DFT results

formula	symmetry	theory	R(450 nm) [%]	R(550 nm) [%]	R(633 nm) [%]	R(650 nm) [%]
MgNi6Ga5	No. 65	DFT (r2SCAN)	39	42	44	45
Mg2Rh9Zn	P4/mmm	DFT (r2SCAN)	72	73	79	79
Pd2PtB	No. 59	DFT (r2SCAN)	52	59	63	64
La8Au2Si	No. 12	DFT (r2SCAN)	60	65	65	65
Hf4RhGa3	No. 25	DFT (r2SCAN)	46	48	54	55
Pd4AgAu	Cmmm	DFT (r2SCAN)	56	63	66	67
Pr3Os	No. 62	DFT (r2SCAN)	59	57	56	56
ZrPtZn	No. 63	DFT (r2SCAN)	45	49	54	54
SrNi2Sb2	I4/mmm	DFT (r2SCAN)	35	48	54	54
Hf3TaRh2	P4/mmm	DFT (r2SCAN)	42	52	64	66
Mg3Pd2Sn3	No. 63	DFT (r2SCAN)	58	57	61	61
AgZnIn2	No. 166	DFT (r2SCAN)	82	81	81	80
Sc3SiN	No. 221	DFT (r2SCAN)	35	28	44	48
CuInGa	No. 216	DFT (r2SCAN)	83	78	63	59
EuCuP	No. 194	DFT (r2SCAN)	43	40	37	37
MgFeP	No. 129	DFT (r2SCAN)	45	44	45	45
YScPd	No. 62	DFT (r2SCAN)	42	48	53	54
ZrTaAl2	No. 62	DFT (r2SCAN)	47	50	51	51
CoSn2	I4/mcm	DFT (r2SCAN)	51	50	53	54
Sr2Cu6Sb5	No. 139	DFT (r2SCAN)	51	50	50	49
BaAu2GaSi	No. 129	DFT (r2SCAN)	46	60	60	59
SrRhPdSb2	No. 129	DFT (r2SCAN)	29	43	58	61
Sr2Ga2Ge	No. 12	DFT (r2SCAN)	44	47	48	48
Zr2Si	No. 139	DFT (r2SCAN)	49	55	56	56
HfNi2Zn	P63/mmc	DFT (r2SCAN)	43	50	58	58
Sr2AmVO6	Fm-3m	DFT (r2SCAN)	15	8	8	9
NiZr2S4	Fd-3m	DFT (r2SCAN)	33	25	41	44
ZrCuZn11	No. 12	DFT (r2SCAN)	57	53	57	57
NpSn3	No. 221	DFT (r2SCAN)	62	68	69	70
Ag6ZnGa5	C2/m	DFT (r2SCAN)	80	81	80	80
Mg2InBi	No. 11	r²SCAN+rVV10	68	64	62	62
SrCuZn6	P4/mmm	DFT (r2SCAN)	79	78	83	83